DFT results

## Sc3InN4 in Cmmm
r²SCAN+SOC results
unit cell volume: 187.1 Å³
number of formula units Z: 2

## monoclinic GaIn2Ag3Te6 in C2, No. 5
SevenNet-0 (machine-learned potential) results
volume of the unit cell (Z = 2): 816.5 Å³